Calculated properties

Within DFT-PBEsol, V2Fe2Co3 [R3m] is found to have a formation energy of 0.09 eV/atom.
Within DFT-r2SCAN, ZrRh₄Ir [F4̄3m] is found to have a formation energy of -0.17 eV/atom.
Within DFT-r2SCAN, V₄NiGaC₂ [P6̄m2] is found to have a formation energy of -0.47 eV/atom.
Within r²SCAN+rVV10, Tl4USe5 [I4/m] is found to have a formation energy of -0.72 eV/atom.
Within DFT (LDA), Cd₃SSeTe [P3m1] (remark: doubtful: it includes the strain energy of another functional's geometry) is found to have a formation energy of -0.41 eV/atom.
Within DFT-PBEsol, Cu₂ZnIn₂Se₅ [Cm] is found to have a formation energy of -0.45 eV/atom.
Within DFT-r2SCAN, Cu₁₃Fe₂Ge₂S₁₆ [P4̄3m] is found to have a formation energy of -0.39 eV/atom.
Within r²SCAN+rVV10, CsAuSb₂ [C2/m] is found to have a formation energy of -0.37 eV/atom.
Bi₅S₈ [F4̄3m] was studied in r²SCAN+rVV10, where its formation energy equals -0.30 eV/atom.
ordered Ba₀.₅Ca₀.₅InSn [P3̄m1] was studied in DFT-r2SCAN, where its formation energy equals -0.58 eV/atom.
Fe₂Ni₉Ir [P4/mmm] was studied in DFT-r2SCAN, where its formation energy equals -0.07 eV/atom.
ScTiNi₂ [P4/mmm] was studied in DFT-r2SCAN, where its formation energy equals -0.42 eV/atom.
Mg4Sn2Te3I6 [P-3m1] was studied in r²SCAN+rVV10, where its formation energy equals -0.92 eV/atom.
BaCe₂CoS₅ [I4/mcm] was studied in DFT-r2SCAN, where its formation energy equals -2.03 eV/atom.
GaVO₄ [C222₁] was studied in r²SCAN+U, where its formation energy equals -2.22 eV/atom.
Within DFT-PBEsol, Ba₂YGaTe₅ [Cmc2₁] is found to have a formation energy of -1.31 eV/atom.
Ca₃MgS₄ [Cmmm] was studied in DFT-HSE06, where its formation energy equals -2.08 eV/atom.
Within r²SCAN+U+rVV10, K2MnI2Cl2 [C2/m] is found to have a formation energy of -1.64 eV/atom.
Ni₃Mn₂Sb(PO₄)₆ [P1] was studied in r²SCAN+U, where its formation energy equals -2.02 eV/atom.
LiGeSbTe₃ [P3m1] was studied in r²SCAN+rVV10, where its formation energy equals -0.34 eV/atom.
NbW₄CrN₆ [P6̄m2] (spins ferromagnetic) was studied in DFT-r2SCAN, where its formation energy equals -0.44 eV/atom.
BaSc2S2Se2 [Cccm] was studied in LAK (remark: doubtful: it includes the strain energy of another functional's geometry), where its formation energy equals -2.02 eV/atom.
RbMgSbCl6 [P312] was studied in r²SCAN+rVV10, where its formation energy equals -1.73 eV/atom.
ordered Sr₀.₅Ba₀.₅O [I4₁/amd] was studied in MS2 (remark: doubtful: it includes the strain energy of another functional's geometry), where its formation energy equals -2.75 eV/atom.
Within DFT-r2SCAN, KAg₂BiF₈ [P1̄] is found to have a formation energy of -2.01 eV/atom.
Within DFT (LDA), Sr₂Pd₄As₃Bi [P4̄m2] (remark: doubtful: it includes the strain energy of another functional's geometry) is found to have a formation energy of -0.71 eV/atom.
Within DFT-r2SCAN, fcc ScH₃ is found to have a formation energy of -0.49 eV/atom.
YBiO4 [I41/amd] was studied in DFT (LDA) (remark: doubtful: it includes the strain energy of another functional's geometry), where its formation energy equals -2.15 eV/atom.
Within DFT-r2SCAN, Hf2CuSi2 [C2/m] is found to have a formation energy of -0.72 eV/atom.
Within r²SCAN+rVV10, CsTlPb₂Cl₆ [Amm2] is found to have a formation energy of -1.56 eV/atom.
YSc₂AuN [P4/mmm] was studied in DFT-r2SCAN, where its formation energy equals -1.23 eV/atom.
Within r²SCAN+rVV10, KBa2HfTe5 [Cmcm] is found to have a formation energy of -1.51 eV/atom.